Ca3 Pd6 Sn2 (space group Im-3m); DFT-r2SCAN; bulk modulus K: 66 GPa
Co1 Fe2 Pd9 (space group P4/mmm); DFT-r2SCAN; bulk modulus K: 184 GPa
Cd2 Hg1 Te4 Zn1 (space group Pm); Stillinger-Weber (force field); bulk modulus K: 45 GPa
P2 Pt7 Sc1 (space group I4/mmm); DFT-r2SCAN; bulk modulus K: 221 GPa
Al1 Co1 O3 (space group R-3); r2SCAN+U; bulk modulus K: 263 GPa
MgCoN (space group P42/mmc); DFT-PBEsol; bulk modulus K: 127 GPa
Au1 Sc3 Si2 Y3 (space group P-62m); PET-MAD-S 1.6 (machine-learned potential); bulk modulus K: 78 GPa
PbGeCl2I2 (space group P-1); rVV10; bulk modulus K: 16 GPa
Au1 Ga1 Mg2 (space group P4/mmm); DFT-r2SCAN; bulk modulus K: 70 GPa
Pt1 Rh1 Ru1 Ti1 (space group Pmmm); DFT-r2SCAN; bulk modulus K: 265 GPa
Ag1 Na2 P1 S4 (space group P2_1); DFT-r2SCAN; bulk modulus K: 33 GPa
Mo1 S8 Ta4 (space group P6_3/mmc); DFT-r2SCAN; bulk modulus K: 100 GPa
Ba1 H6 N3 Rb1 (space group C2/c); DFT-r2SCAN; bulk modulus K: 18 GPa
Ru2GeSi (space group P4/mmm); DFT-r2SCAN; bulk modulus K: 256 GPa
In1 Pd2 Sr1 (space group P6_3/mmc); DFT-r2SCAN; bulk modulus K: 50 GPa
IrPtZn6 (space group Pmm2); DFT-r2SCAN; bulk modulus K: 146 GPa
MgZr2 (space group R-3m); DFT-r2SCAN; bulk modulus K: 72 GPa
Mn3 Ni2 O8 (space group P4_32_12); DFT-r2SCAN; bulk modulus K: 155 GPa
6H-perovskite Ba3MgSb2O9; DFT-r2SCAN; bulk modulus K: 111 GPa
Al3 As1 Ga1 N3 (space group Pm); DFT-PBEsol; bulk modulus K: 134 GPa
La4 Sc1 Se8 Y3 (space group R-3m); r2SCAN+rVV10; bulk modulus K: 81 GPa
Ca1 Co1 Ir1 Si2 (space group I-4m2); DFT-PBEsol; bulk modulus K: 139 GPa
MoRu2Ni (space group P4/mmm); DFT-PBEsol; bulk modulus K: 304 GPa
Hf2 S7 Se1 Sn2 (space group P3m1); rVV10; bulk modulus K: 37 GPa
C2 Ga1 Ge1 Hf4 (space group P-6m2); DFT-PBEsol; bulk modulus K: 158 GPa
Ba1 Ga2 S6 Si1 (space group P1); r2SCAN+rVV10; bulk modulus K: 41 GPa
Tl2Ba2CuO6 (space group Cmce); DFT-r2SCAN; bulk modulus K: 78 GPa
ZrRh2Au (space group P4/mmm); DFT-r2SCAN; bulk modulus K: 210 GPa
Hf2S (space group P-3m1); PET-OMAD-S (machine-learned potential); bulk modulus K: 128 GPa
As3 Sb1 Se6 (space group P2_1/m); r2SCAN+rVV10; bulk modulus K: 27 GPa
In1 Zr1 (space group P4/mmm); DFT-r2SCAN; bulk modulus K: 101 GPa
As4 Te3 (space group R-3m); DFT-PBEsol; bulk modulus K: 56 GPa